Computed values

| Compound | Space group | Case | lab value | Theory | Result |
|---|---|---|---|---|---|
| ZrMo8O26 | P-1 | - | - | DFT (r2SCAN) | electronic permittivity 5.04; lowest optical vibration at Γ 27 cm⁻¹; highest vibration at Γ, with the longitudinal shift 1024 cm⁻¹; static permittivity across the layers 22.50 |
| Cu4ZnAl3 | Pmma | - | - | DFT (r2SCAN) | volume 12.8 Å³/atom |
| RhCu2Al4 | R-3m | - | - | SevenNet-l3i5 (machine-learned potential) | lowest optical phonon at the zone centre (negative if imaginary) 75.89 cm⁻¹ |
| RbLuMnSe3 | Cmcm | - | - | hybrid DFT (HSE06) | calculated band gap 3.03 eV |
| CsCl3 | R-3m | - | - | DFT (r2SCAN) | volume 32.3 Å³/atom |
| Yb3Ge5/ZnO(000-1) interface | - | - | - | DFT (r2SCAN) | interface energy -2.64 J/m² |
| Ra2HOAt | C2/m | - | - | r2SCAN shifted to the HSE06 gap + SOC | refractive index at long wavelengths 2.02; electronic permittivity 4.08; refractive index at 589 nm 2.10; birefringence at long wavelengths 0.034; birefringence at 589 nm 0.039; Abbe number 17 |
| YbPd5Ga2 | I4/mmm | - | - | DFT (r2SCAN) | electrons per atom (filled shells, Yb 5d) 1.9; band centre from the Fermi level (filled shells, Yb 5d) -2.95 eV; electrons per atom (filled shells, Yb 4f) 13.5; band centre from the Fermi level (filled shells, Yb 4f) -1.06 eV; electrons per atom (filled shells, Pd 4d) 9.3; band centre from the Fermi level (filled shells, Pd 4d) -3.18 eV |
| SC16 GaAs | Pa-3 | (001) surface, 10.4 Å film | GaAs (phase not stated): band gap = 1.42 eV (approximate, undoped) | hybrid DFT (HSE06) | calculated band gap 1.23 eV |
| TiVO3 | R-3 | neutral O vacancy, O-rich | - | r2SCAN+U | change of net moment 0.0 μB |
| La3Te5 | P63/mcm | - | - | r2SCAN+rVV10 | reflectance (450 nm) 41 %; reflectance (550 nm) 37 %; reflectance (633 nm) 34 %; reflectance (650 nm) 33 % |
| In3AsS2 | Immm | - | - | DFT (PBEsol) | density of states within about 0.2 eV of the Fermi level 0.265 states/eV per atom; shear modulus (Hill average) 32.45 GPa; Young's modulus (Hill average) 84.15 GPa; Poisson's ratio (Hill average) 0.297; longitudinal speed of sound in a polycrystal 4.288 km/s; transverse speed of sound in a polycrystal 2.305 km/s |